Compound; Symmetry; Case; Theory; Remark; Result; lab value
Ba4 Mn3 Nd1 O12; R-3m; -; r²SCAN+U; -; "mean phonon frequency 292 cm⁻¹; first-moment Debye temperature 560 K; width of the widest forbidden frequency range between phonon bands 124 cm⁻¹; E_ZPE 54.3 meV/atom; gravimetric heat capacity at constant volume (298 K) 0.389 J/g·K"; -
Mg1 O6 Te1 Zr1; P312; under biaxial strain of +3% in the (11-20) plane; TM; -; cell volume per atom 12 Å^3/atom; -
delafossite CuInO2; R-3m; (01-12) surface, ending in O over CuIn, from the bulk band edges; DFT (r2SCAN); -; VBM depth below vacuum 4.9 eV; -
C1 La1 Rh1(102); P4_2/mmc; -; DFT (r2SCAN); -; surface energy γ 1.2 J/m2; -
iridium(IV) sulfide; R-3m; -; rev-vdW-DF2; doubtful: the average over energy may be far from the value at the Fermi level itself, and can even change the other way; density of electronic states g(E) within roughly 0.2 eV on either side of the Fermi level 0.926 states/eV per atom; -
Cs7Co4Se8; C2/c; -; r²SCAN+rVV10; -; E_form -1.0 eV/atom; -
C16H12ClFO2S; P-1; -; r²SCAN+rVV10 shifted to the HSE06 gap; -; "static refractive index n(0) 1.90; high-frequency dielectric constant ε∞ 3.60; refractive index at 589 nm 1.99; zero-frequency electronic birefringence Δn(0) 0.568; birefringence at 589 nm 0.724; Abbe number Vd 11"; -
Sr4CrNb3O12; Im-3m; -; r²SCAN+U; -; "Cr magnetic moment 2.30 μB; Nb magnetic moment -0.28 μB"; -
In2 Ti3 Zn1; P4/mmm; -; DFT (r2SCAN); -; "CIELAB lightness L* 76; CIE a* -1; CIELAB b* 1; CIE 1976 a,b chroma 1"; -
Ba2AgZn3Sb4; P-4m2; -; r²SCAN+rVV10; metallic, and in good metals electrons carry most of the heat; "Pugh's ratio B/G 2.71; longitudinal wave velocity 3.47 km s⁻¹; shear-wave speed cs 1.72 km s⁻¹; average speed of sound 1.93 km s⁻¹; Debye temperature θD 194 K; minimum lattice thermal conductivity 0.44 W/m-K"; -
As4 In2 Sn1 Zn1; I-42m; CB electrons; HSE06 + spin-orbit coupling; -; "Seebeck coefficient (1e+18 cm⁻³ doping, 600 K) -192 μV/K; Seebeck coefficient (1e+19 cm⁻³ doping, 600 K) -73 μV/K"; -
Er2Rh3Ge5; C2/c; -; DFT (r2SCAN); -; "ωp 2.33 eV; RMS Fermi velocity 2.85 ×10⁵ m/s; ρ0 × λ 29.3 ×10⁻¹⁶ Ω m²; minimum unscreened plasma frequency 2.11 eV; ωp,max 2.57 eV; product of resistivity and electron mean free path along the most favourable axis 22.6 ×10⁻¹⁶ Ω m²"; -
amorphous (SiO2)0.671(B2O3)0.198(TiO2)0.132; -; -; DFT (r2SCAN); a learned potential made the glass; εs 4.162; -
beta-Si3N4; P63/m; Si on N's site next to interstitial O; hybrid DFT (HSE06); Si_N–O_i can rearrange into a lower defect; "total spin moment for q = -1 0 μB; total spin moment for q = -3 0 μB"; -
Al1 Pd5 Sn1; P4/mmm; -; DFT (r2SCAN); -; "⟨q_Bader⟩(Pd) -0.56 e; ⟨q_Bader⟩(Al) 1.97 e; ⟨q_Bader⟩(Sn) 0.85 e"; -
Te4 Zr3; P-3m1; -; r²SCAN+D4; -; "ρ 6.94 g/cm³; formation energy ΔEcp relative to the most competing phases 95 meV/atom; electronic density of states at the Fermi level N(EF) 0.66 per eV per atom"; -
CaSb4Te7; P-3m1; -; r²SCAN+rVV10; -; "main component Vzz of the EFG tensor at Ca -0.62 ×10²¹ V/m²; Ca-site field-gradient asymmetry parameter 0.00; magnitude of the Ca quadrupole coupling constant 0.612 MHz; frequency of the uppermost Ca NQR line 0.131 MHz"; -
C3 Ca3 Co1 N3; P6_3/m; at a temperature of 300 K; DFT (r2SCAN); -; isochoric heat capacity per unit volume 1.98 MJ/(m³ K); -
gadolinium fluorosulfide; P4/nmm; -; DFT (r2SCAN); -; maximum spin moment within an atomic sphere 6.92 μB; -
Au2 F12 Ra1; P-4m2; -; r²SCAN + spin-orbit coupling; -; "hole-band spin splitting 0.00 meV; CB spin splitting 0.00 meV"; -
FeCo2B; Pnma; (121) surface; DFT (r2SCAN); -; surface energy γ 2.7 J/m2; -
Ga1 Ge2 Sc2; Immm; -; DFT (r2SCAN); -; "ωp 4.50 eV; RMS Fermi velocity 5.69 ×10⁵ m/s; ρ0 × λ 14.7 ×10⁻¹⁶ Ω m²; minimum unscreened plasma frequency 3.14 eV; ωp,max 5.61 eV; product of resistivity and electron mean free path along the most favourable axis 10.7 ×10⁻¹⁶ Ω m²"; -
copper nickel tin sulfide; C2; -; DFT (r2SCAN); -; calculated energy band gap 0.0 eV; Cu2NiSnS4 (phase not stated): optical gap = 1.35 eV (direct, Cu-rich and Ni-poor film, Tauc plot)
Ge3 Pd4 Si1 Sr2; P-4m2; -; DFT (r2SCAN); -; "unscreened intraband plasma energy 5.13 eV; lowest unscreened intraband plasma energy over electric-field directions 3.32 eV; lowest plasmon frequency 12.71 eV; −Re(ε)/Im(ε) at a wavelength of 633 nm 1.1; solar absorptance at zero transmittance 31 %; VLT (10 nm film) 44 %"; -
Sc3CuO; Pm-3m; -; DFT-PBEsol; -; net magnetization 0.0 Bohr magnetons per atom; -
Cl4 F1 K2 V1; P4/mmm; -; hybrid DFT (HSE06); -; maximum site-projected spin moment 1.905 μB; -
Co1 S4 V2; C2/m; -; DFT (r2SCAN); -; "Co phonon band center 136 cm⁻¹; V phonon band center 225 cm⁻¹; S phonon band center 271 cm⁻¹"; -
RbPb2Nb3O10; P4/mmm; -; DFT (r2SCAN); -; calculated direct band gap with SOC 2.57 eV; -
Br6 Ca1 K1 U1; P-31c; -; r²SCAN+U; -; "density of states effective mass for electrons 7.0 mₑ; effective density of states for electrons at T = 300 K 4.6e+20 per cm³; energy offset of the next same-spin conduction band 0.00 eV; energy distance to the bottom of the conduction band of opposite spin 0.53 eV; DOS effective mass m*_DOS (holes) 32 mₑ; valence band effective density of states Nv at 300 K 4.5e+21 per cm³"; -
Rb3TlO3; P21/c; electrons; HSE06 + spin-orbit coupling; -; "Seebeck coefficient (1e+18 cm⁻³ doping, 300 K) -393 μV/K; Seebeck coefficient (1e+19 cm⁻³ doping, 300 K) -204 μV/K; Seebeck coefficient (1e+20 cm⁻³ doping, 300 K) -65 μV/K"; -
V3RuRh4; Amm2; -; DFT (r2SCAN); -; net magnetization 0.0 Bohr magnetons per atom; -
F1 I2 K1 Sn1; P2_1/m; under biaxial strain of -1.5% in the (001) plane; rVV10; -; lowest zone-centre optic mode frequency (negative when imaginary) 32.86 cm⁻¹; -